[r²SCAN+rVV10] Bi2O2S (Pnnm): magnetic moment per atom = 0.0 Bohr magnetons per atom
[r²SCAN] ReCo3Si4 (rhenium cobalt silicide) (R3, rhombohedral): magnetic moment per atom = 0.3 Bohr magnetons per atom
[HSE06] RaPb2F6 (radium lead fluoride) (P-3m1, trigonal): magnetic moment per atom = 0.0 Bohr magnetons per atom
[r²SCAN+U] TlMnCl3 (Pnma): magnetic moment per atom = 0.0 Bohr magnetons per atom
[vdW-DF3-opt2] Ca4Cl3F4I (P4mm, tetragonal): magnetic moment per atom = 0.0 Bohr magnetons per atom
[r²SCAN] BeLiO4Sb (Imma, orthorhombic): magnetic moment per atom = 0.0 Bohr magnetons per atom
[PBE] Cs2NaMn3F12 (cesium sodium manganese fluoride) (R-3, rhombohedral): magnetic moment per atom = 0.7 Bohr magnetons per atom
[r²SCAN+rVV10] chervetite (O7Pb2V2): magnetic moment per atom = 0.0 Bohr magnetons per atom
[r²SCAN+rVV10] CuAl3 intermetallic (P4/mmm, tetragonal): magnetic moment per atom = 0.0 Bohr magnetons per atom
[r²SCAN] InSnSbO6 (P312): magnetic moment per atom = 0.0 Bohr magnetons per atom
[r²SCANh] Li2HgCdSb2 (P-4m2): magnetic moment per atom = 0.0 Bohr magnetons per atom
[r²SCAN+rVV10] Ba(OH)F·H2O (Cm): magnetic moment per atom = 0.0 Bohr magnetons per atom
[r²SCAN] BaEu2SiO5 (I4/mcm): magnetic moment per atom = 1.6 Bohr magnetons per atom
[r²SCANh] RbZn4P3 (rubidium zinc phosphide) (P4/mmm, tetragonal): magnetic moment per atom = 0.0 Bohr magnetons per atom
[r²SCAN] HfHg3 intermetallic (Pm-3m, cubic): magnetic moment per atom = 0.0 Bohr magnetons per atom
[r²SCAN] Ca3Ga4As (calcium gallium arsenide) (R-3m, rhombohedral): magnetic moment per atom = 0.0 Bohr magnetons per atom
[r²SCAN+rVV10] AgBiP2Se6 (R3, rhombohedral): magnetic moment per atom = 0.0 Bohr magnetons per atom
[r²SCAN] Pb3ScCl9 (R-3): magnetic moment per atom = 0.0 Bohr magnetons per atom
[r²SCAN] RbNaS (rubidium sodium sulfide) (P4/nmm, tetragonal): magnetic moment per atom = 0.0 Bohr magnetons per atom
[r²SCAN+D4] AuCl2I (P3_121, trigonal): magnetic moment per atom = 0.0 Bohr magnetons per atom
[r²SCAN] Zr3Ni7B2 (zirconium nickel boride) (R-3m, rhombohedral): magnetic moment per atom = 0.2 Bohr magnetons per atom
[r²SCAN+rVV10] RuP4 (ruthenium phosphide) (C222_1, orthorhombic): magnetic moment per atom = 0.0 Bohr magnetons per atom
[r²SCAN] Ba2NiRuO6 (barium nickel ruthenium oxide) (Fm-3m, cubic): magnetic moment per atom = 0.4 Bohr magnetons per atom
[r²SCAN] Na2Cr3As3 (sodium chromium arsenide) (Pm, monoclinic): magnetic moment per atom = 0.0 Bohr magnetons per atom